DFT results

[r2SCAN + spin-orbit coupling] As1 O1 Se2 Y1 [No. 129] (remark: The undoped crystal's own electrons and holes change the coefficient by 10 μV/K or more up to 10¹⁸ per cm³ at 300 K, up to 10¹⁹ at 600 K and up to 10²⁰ at 900 K, and the second set's often at heavier doping and lower temperature too. Those values, of which some even have their sign reversed, hang on the gap, and on giving electrons and holes the same relaxation time. r2SCAN usually makes a gap too narrow): intrinsic carrier concentration n_i at room temperature = 1.3e+18 per cm³, intrinsic carrier concentration n_i at T = 600 K = 1.4e+19 per cm³, intrinsic carrier concentration n_i at T = 900 K = 4.4e+19 per cm³
[r2SCAN + spin-orbit coupling] Hg4Te2SeS [I-42m] (remark: The undoped crystal's own electrons and holes change the coefficient by 10 μV/K or more up to 10¹⁹ per cm³ at 300 K, up to 10²⁰ at 600 K and up to 10²⁰ at 900 K, and the second set's often at heavier doping and lower temperature too. Those values, of which some even have their sign reversed, hang on the gap, and on giving electrons and holes the same relaxation time. r2SCAN usually makes a gap too narrow. HSE06 gives these bands no gap): intrinsic carrier concentration n_i at room temperature = 2.9e+18 per cm³, intrinsic carrier concentration n_i at T = 600 K = 1e+19 per cm³, intrinsic carrier concentration n_i at T = 900 K = 2.1e+19 per cm³
[r2SCAN + spin-orbit coupling] Sr4RhNbO8 [Cmmm]: intrinsic carrier concentration n_i at T = 900 K = 6.4e+15 per cm³
[r2SCAN + spin-orbit coupling] Be1 Cu2 Ge1 S4 [No. 121] (remark: The undoped crystal's own electrons and holes change the coefficient by 10 μV/K or more up to 10¹⁸ per cm³ at 600 K and up to 10¹⁹ at 900 K, and the second set's often at heavier doping and lower temperature too. Those values, of which some even have their sign reversed, hang on the gap, and on giving electrons and holes the same relaxation time. r2SCAN usually makes a gap too narrow. HSE06 gives these bands a gap of 1.53 eV): intrinsic carrier concentration n_i at T = 600 K = 1.2e+17 per cm³, intrinsic carrier concentration n_i at T = 900 K = 2.5e+18 per cm³
[r2SCAN + spin-orbit coupling] TlSe-type In0.5Ga0.5Se (remark: The undoped crystal's own electrons and holes change the coefficient by 10 μV/K or more up to 10²⁰ per cm³ at 300 K, up to 10²⁰ at 600 K and up to 10²⁰ at 900 K, and the second set's often at heavier doping and lower temperature too. Those values hang on the overlap, and on giving electrons and holes the same relaxation time. r2SCAN can close a real gap. HSE06 gives these bands a gap of 0.10 eV): intrinsic carrier concentration n_i at room temperature = 2.6e+19 per cm³, intrinsic carrier concentration n_i at T = 600 K = 4.6e+19 per cm³, intrinsic carrier concentration n_i at T = 900 K = 7.2e+19 per cm³
[r2SCAN + spin-orbit coupling] beta′-As2Te3 (remark: The undoped crystal's own electrons and holes change the coefficient by 10 μV/K or more up to 10¹⁹ per cm³ at 600 K and up to 10²⁰ at 900 K, and the second set's often at heavier doping and lower temperature too. Those values, of which some even have their sign reversed, hang on the gap, and on giving electrons and holes the same relaxation time. r2SCAN usually makes a gap too narrow. In the DFT code and without spin-orbit coupling, HSE06 gives these bands a gap of 0.62 eV): intrinsic carrier concentration n_i at room temperature = 3.5e+16 per cm³, intrinsic carrier concentration n_i at T = 600 K = 2.8e+18 per cm³, intrinsic carrier concentration n_i at T = 900 K = 1.9e+19 per cm³
[r2SCAN + spin-orbit coupling] Ga1 Sn1 Sr1 [No. 194] (remark: The undoped crystal's own electrons and holes change the coefficient by 10 μV/K or more up to 10²¹ per cm³ at 300 K, up to 10²¹ at 600 K and up to 10²¹ at 900 K, and the second set's often at heavier doping and lower temperature too. Those values, of which some even have their sign reversed, hang on the overlap, and on giving electrons and holes the same relaxation time. r2SCAN can close a real gap. HSE06 gives these bands no gap): intrinsic carrier concentration n_i at room temperature = 5.3e+20 per cm³, intrinsic carrier concentration n_i at T = 600 K = 5.7e+20 per cm³, intrinsic carrier concentration n_i at T = 900 K = 6.2e+20 per cm³
[r2SCAN + spin-orbit coupling] Nd1 Rb1 Te2 [No. 166]: intrinsic carrier concentration n_i at T = 900 K = 3.2e+16 per cm³
[r2SCAN + spin-orbit coupling] Bi2 Co2 Nb1 Sc1 [No. 31] (remark: The undoped crystal's own electrons and holes change the coefficient by 10 μV/K or more up to 10¹⁹ per cm³ at 900 K, and the second set's often at heavier doping and lower temperature too. Those values hang on the gap, and on giving electrons and holes the same relaxation time. HSE06 gives these bands a gap of 1.01 eV): intrinsic carrier concentration n_i at T = 600 K = 8e+16 per cm³, intrinsic carrier concentration n_i at T = 900 K = 2.8e+18 per cm³
[r2SCAN + spin-orbit coupling] Cd1 Hg1 O1 Se1 [No. 29] (remark: The undoped crystal's own electrons and holes change the coefficient by 10 μV/K or more up to 10²⁰ per cm³ at 300 K, up to 10²¹ at 600 K and up to 10²¹ at 900 K, and the second set's often at heavier doping and lower temperature too. Those values, of which some even have their sign reversed, hang on the overlap, and on giving electrons and holes the same relaxation time. r2SCAN can close a real gap. HSE06 gives these bands a gap of 0.16 eV): intrinsic carrier concentration n_i at room temperature = 7.9e+18 per cm³, intrinsic carrier concentration n_i at T = 600 K = 1.9e+19 per cm³, intrinsic carrier concentration n_i at T = 900 K = 3.5e+19 per cm³
[HSE06 + spin-orbit coupling] Ag2 S6 Sc2 Zr1 [No. 162]: intrinsic carrier concentration n_i at T = 900 K = 5.6e+15 per cm³
[r2SCAN + spin-orbit coupling] epsilon-InSe (remark: The undoped crystal's own electrons and holes change the coefficient by 10 μV/K or more up to 10¹⁸ per cm³ at 900 K, and the second set's often at heavier doping and lower temperature too. Those values hang on the gap, and on giving electrons and holes the same relaxation time. r2SCAN usually makes a gap too narrow. HSE06 gives these bands a gap of 1.13 eV): intrinsic carrier concentration n_i at T = 600 K = 4.2e+15 per cm³, intrinsic carrier concentration n_i at T = 900 K = 1.2e+17 per cm³
[r2SCAN + spin-orbit coupling] Ba2 O3 Pd1 [No. 71] (remark: The undoped crystal's own electrons and holes change the coefficient by 10 μV/K or more up to 10¹⁸ per cm³ at 300 K, up to 10²⁰ at 600 K and up to 10²⁰ at 900 K, and the second set's often at heavier doping and lower temperature too. Those values, of which some even have their sign reversed, hang on the gap, and on giving electrons and holes the same relaxation time. r2SCAN usually makes a gap too narrow. HSE06 gives these bands a gap of 1.70 eV): intrinsic carrier concentration n_i at room temperature = 2.5e+17 per cm³, intrinsic carrier concentration n_i at T = 600 K = 1.2e+19 per cm³, intrinsic carrier concentration n_i at T = 900 K = 5.6e+19 per cm³
[r2SCAN + spin-orbit coupling] F6 Pd1 Sr2 [No. 64] (remark: The holes are so heavy that they may hop rather than move in bands, which the calculation assumes): intrinsic carrier concentration n_i at T = 900 K = 2.9e+16 per cm³
[r2SCAN + spin-orbit coupling] Au1 In1 Se2 [No. 121]: intrinsic carrier concentration n_i at T = 900 K = 2.9e+15 per cm³
[r2SCAN + spin-orbit coupling] Cu2 Mg1 Se4 Si1 [No. 121]: intrinsic carrier concentration n_i at T = 900 K = 2.7e+16 per cm³
[HSE06 + spin-orbit coupling] P3 Sr1 [No. 12]: intrinsic carrier concentration n_i at room temperature = 9.4e+15 per cm³, intrinsic carrier concentration n_i at T = 600 K = 6.5e+17 per cm³, intrinsic carrier concentration n_i at T = 900 K = 3.8e+18 per cm³
[r2SCAN + spin-orbit coupling] fcc ScH3 (remark: The undoped crystal's own electrons and holes change the coefficient by 10 μV/K or more up to 10²¹ per cm³ at 300 K, up to 10²¹ at 600 K and up to 10²¹ at 900 K, and the second set's often at heavier doping and lower temperature too. Those values, of which some even have their sign reversed, hang on the overlap, and on giving electrons and holes the same relaxation time. r2SCAN can close a real gap. HSE06 gives these bands no gap): intrinsic carrier concentration n_i at room temperature = 1.5e+21 per cm³, intrinsic carrier concentration n_i at T = 600 K = 1.6e+21 per cm³, intrinsic carrier concentration n_i at T = 900 K = 1.8e+21 per cm³
[HSE06 + spin-orbit coupling] Ag1 As3 Ge2 [No. 9]: intrinsic carrier concentration n_i at room temperature = 1.6e+19 per cm³, intrinsic carrier concentration n_i at T = 600 K = 2.9e+19 per cm³, intrinsic carrier concentration n_i at T = 900 K = 5.2e+19 per cm³
[r2SCAN + spin-orbit coupling] F4 K1 Mo1 Na1 O2 [No. 129] (remark: The holes are so heavy that they may hop rather than move in bands, which the calculation assumes): intrinsic carrier concentration n_i at T = 900 K = 1.4e+16 per cm³
[r2SCAN + spin-orbit coupling] Ag2HgGeSe3S [Cm] (remark: The undoped crystal's own electrons and holes change the coefficient by 10 μV/K or more up to 10¹⁹ per cm³ at 600 K and up to 10²⁰ at 900 K, and the second set's often at heavier doping and lower temperature too. Those values, of which some even have their sign reversed, hang on the gap, and on giving electrons and holes the same relaxation time. r2SCAN usually makes a gap too narrow. HSE06 gives these bands a gap of 0.82 eV): intrinsic carrier concentration n_i at room temperature = 9.9e+15 per cm³, intrinsic carrier concentration n_i at T = 600 K = 8.1e+17 per cm³, intrinsic carrier concentration n_i at T = 900 K = 5e+18 per cm³
[r2SCAN + spin-orbit coupling] PbTe [P63/mmc] (remark: The undoped crystal's own electrons and holes change the coefficient by 10 μV/K or more up to 10²⁰ per cm³ at 300 K, up to 10²¹ at 600 K and up to 10²¹ at 900 K, and the second set's often at heavier doping and lower temperature too. Those values hang on the overlap, and on giving electrons and holes the same relaxation time. r2SCAN can close a real gap. HSE06 gives these bands no gap): intrinsic carrier concentration n_i at room temperature = 3.1e+19 per cm³, intrinsic carrier concentration n_i at T = 600 K = 6.1e+19 per cm³, intrinsic carrier concentration n_i at T = 900 K = 1.1e+20 per cm³
[r2SCAN + spin-orbit coupling] In2 N2 Sr1 [No. 194] (remark: The undoped crystal's own electrons and holes change the coefficient by 10 μV/K or more up to 10¹⁹ per cm³ at 900 K, and the second set's often at heavier doping and lower temperature too. Those values hang on the gap, and on giving electrons and holes the same relaxation time. r2SCAN usually makes a gap too narrow. HSE06 gives these bands a gap of 1.12 eV): intrinsic carrier concentration n_i at T = 600 K = 4e+16 per cm³, intrinsic carrier concentration n_i at T = 900 K = 6e+17 per cm³
[HSE06 + spin-orbit coupling] CuGaTeSe [I212121]: intrinsic carrier concentration n_i at T = 600 K = 2.8e+14 per cm³, intrinsic carrier concentration n_i at T = 900 K = 2.2e+16 per cm³
[r2SCAN + spin-orbit coupling] Bi2 Se2 Te1 [No. 160] (remark: The undoped crystal's own electrons and holes change the coefficient by 10 μV/K or more up to 10¹⁸ per cm³ at 300 K, up to 10¹⁹ at 600 K and up to 10²⁰ at 900 K, and the second set's often at heavier doping and lower temperature too. Those values, of which some even have their sign reversed, hang on the gap, and on giving electrons and holes the same relaxation time. r2SCAN usually makes a gap too narrow. HSE06 gives these bands a gap of 0.05 eV): intrinsic carrier concentration n_i at room temperature = 7.9e+17 per cm³, intrinsic carrier concentration n_i at T = 600 K = 6.8e+18 per cm³, intrinsic carrier concentration n_i at T = 900 K = 2.3e+19 per cm³
[r2SCAN+U + spin-orbit coupling] Ni3 O8 Zn2 [No. 12] (remark: The undoped crystal's own electrons and holes change the coefficient by 10 μV/K or more up to 10¹⁹ per cm³ at 900 K, and the second set's often at heavier doping and lower temperature too. Those values hang on the gap, and on giving electrons and holes the same relaxation time. HSE06 gives these bands a gap of 2.32 eV): intrinsic carrier concentration n_i at T = 600 K = 2.6e+16 per cm³, intrinsic carrier concentration n_i at T = 900 K = 1.7e+18 per cm³